DFT-r2SCAN predicts that Y2Rh5CuB2 (P4/mbm) has a PDOS(E$_{F}$) of yttrium 4d orbitals per eV per atom of Y of 0.28, a PDOS(E$_{F}$) of rhodium 4d orbitals per eV per atom of Rh of 0.53, a PDOS(E$_{F}$) of copper 3d orbitals per eV per atom of Cu of 0.24 and a PDOS(E$_{F}$) of boron 2p orbitals per eV per atom of B of 0.26.
MACE-MPA-0 (machine-learned potential) gives calcium sulfite (#14) a lowest ω$_{opt}$(Γ) (< 0 if imaginary) of 108.2 cm^-1.
r²SCAN+rVV10 gives Ba$_{6}$As$_{2}$NS (#14) a formation energy of -1.31 eV per atom.
r²SCAN with HSE06 band edges predicts that iron at the scandium position (FeSc) in barium scandium oxide (Ba$_{3}$Sc$_{4}$O$_{9}$) (#166) (site 6c at 0 0 0.28) (remark: further charges may be stable) has a charge-state transition level (+2/+1) referenced to the VBM of 1.15 eV, a charge-state transition level (+2/+1) under the CBM of 3.80 eV, a charge-state transition level (+1/0) referenced to the VBM of 1.23 eV, a charge-state transition level (+1/0) under the CBM of 3.72 eV, a charge-state transition level (0/−1) referenced to the VBM of 3.42 eV and a charge-state transition level (0/−1) under the CBM of 1.54 eV.
DFT-r2SCAN predicts that bismuth oxyselenide (#139) (+3.6% shear strain between [100] and [001]) has an elastic strain energy of 0.764 meV/atom and a stress in shear of 0.405 GPa.
r²SCAN+rVV10 gives AgLi$_{2}$AsI$_{6}$ (#146) an average volume per atom of 31.3 Å³ per atom.
DFT-r2SCAN predicts that HfTiAgCu intermetallic (#99) has an average volume per atom of 16.8 Å³ per atom.
SG4 gives CdBe$_{3}$Se$_{2}$Te$_{2}$ (#42) a formation energy of -0.44 eV per atom.
DFT (LDA) predicts that CdSnBi2 (Fm-3m) (at 3 GPa) has a N(E) within ~0.2 eV of E$_{F}$ of 0.562 states/eV per atom and an average Fermi velocity of 8.948 10⁵ m/s.
DFT-r2SCAN gives Mg2Ir5AlP2 (P4/mbm) a (V$_{xx}$ − V$_{yy}$)/V$_{zz}$ at the P site of 0.36.
r²SCAN+rVV10 predicts that C$_{5}$H$_{15}$NO$_{6}$P$_{2}$ (#2) has a number of electrons in occupied 2p states per C atom of 3.2, a centroid of the occupied C 2p PDOS (E$_{VBM}$ = 0) of -3.63 eV, a number of electrons in occupied 1s states per H atom of 0.6, a centroid of the occupied H 1s PDOS (E$_{VBM}$ = 0) of -4.75 eV, a number of electrons in occupied 3p states per P atom of 1.3 and a centroid of the occupied P 3p PDOS (E$_{VBM}$ = 0) of -4.88 eV.
r²SCAN+rVV10 gives the (01$\bar{1}$2) surface of cesium nitrate (#160) (remark: may be polar) a γ$_{surf}$ of 0.30 J/m2.
DFT-r2SCAN predicts that γ-barium pentafluoroaluminate has a dE_g/dP of 115 meV/GPa, a computed hydrostatic deformation potential of the gap (dE_g/dlnV) of -6.56 eV, a computed dE_g^dir/d ln V of -6.56 eV and a bulk modulus of 57.2 GPa.
DFT-r2SCAN gives BaMgPd intermetallic (#62) an absorption cross section per unit volume of a small sphere in water from 400 to 700 nm of 27 μm²/μm³ and an absorption cross section per unit volume of a small sphere in water from 700 to 1350 nm of 6.7 μm²/μm³.
AM05 predicts that α-Ti (P63/mmc) (-1.2% biaxial strain in the (10-10) plane) has a lowest ω$_{opt}$(Γ) (< 0 if imaginary) of 126.2 cm^-1.
r²SCAN+rVV10 predicts that monoclinic LuNbO$_{4}$(110) covered by orthorhombic P(010) has an interface separation energy of 0.52 J/m2, a closest atomic contact across the interface of 2.74 Å and a dipole potential step across the interface of 0.03 eV.
PET-OMAD-S (machine-learned potential) gives CaRhSiN (P4/nmm) a lowest ω$_{opt}$(Γ) (< 0 if imaginary) of 108.0 cm^-1.
DFT-r2SCAN gives BiLa$_{3}$O$_{4}$Cl$_{4}$ (#38) an average net Bader charge per La atom of 2.15 e, an average net Bader charge per Bi atom of 1.92 e, an average net Bader charge per O atom of -1.32 e and an average net Bader charge per Cl atom of -0.78 e.
mBEEF predicts that RuRh$_{2}$Pt intermetallic (#119) (+1.5% uniaxial strain along [001], other dimensions held) has a computed E$_{gap}$ of 0.00 eV.
DFT-r2SCAN predicts that alpha-lithium nitride (-1% biaxial strain in the (0001) plane) (remark: without LO-TO splitting) has a highest Γ-point phonon frequency of 677 cm^-1.
Boltzmann equation in PET-MAD, on a structure that the potential relaxed and DFT didn't gives Pb$_{6}$SrBa$_{2}$Ge$_{6}$O$_{21}$ (#167) (temperature: 300) an average lattice thermal conductivity at room temperature from the Boltzmann transport equation with a machine-learned potential of 0.74 W/(m·K), a MLIP-BTE lattice thermal conductivity κ$_{L}$ in the best-conducting direction at room temperature of 0.86 W/(m·K), a lattice contribution to the thermal conductivity at room temperature, minimized over direction (Boltzmann equation, ML interatomic potential) of 0.69 W/(m·K), a ratio of κ$_{L}$ along the most conductive direction to that along the least conductive at room temperature (Boltzmann transport, ML interatomic potential) of 1.25, a mean lattice contribution to the thermal conductivity at room temperature with all elements monoisotopic (Boltzmann equation, machine-learnt potential) of 0.75 W/(m·K) and an avg. phonon linewidth/frequency (300 K, BTE, ML potential) of 5.59 %.
DFT-r2SCAN gives Cu$_{3}$AsSe$_{4}$ (#121) (+3% shear strain between [110] and [001]) an average nearest-neighbor distance of 2.387 Å, a shortest Se–X distance (X in the first shell) of 2.375 Å and a longest Se–neighbour distance in the first coordination sphere of 2.479 Å.
DFT-r2SCAN predicts that monoclinic Au₂O₆RuSc (C2) has a maximum on-site magnetic moment of 1.36 Bohr magnetons, a saturation magnetization of 0.00 T, an abs(P(E$_{F}$)) of 0.00 % and an energy of the lowest non-ferromagnetic order relative to the ferromagnetic state of -36 meV per magnetic atom.
r²SCAN+rVV10 gives thallium cerium sulfide (Tl$_{4}$Ce$_{3}$S$_{8}$) (#166) a computed E$_{g}$^dir of 0.34 eV and a computed E$_{gap}$ with SO coupling of 0.18 eV.